DFT results

Compound  System  Functional  Remark  Highest charge state in which the defect is stable [e]
baddeleyite (zirconia)  vacancy on the zirconium sublattice complexed with tantalum on the zirconium site  DFT-HSE06  the host may rearrange around Ta_Zr–v_Zr(+1); shallow levels aren't counted  1